| Compound | Symmetry | Theory | Hole mass (at 2° from a) [m_e] | Hole mass (at 9° from c) [m_e] |
|---|---|---|---|---|
| C13H14N2O2 | P-1, triclinic | r2SCAN+rVV10 | 3.2 | 13 |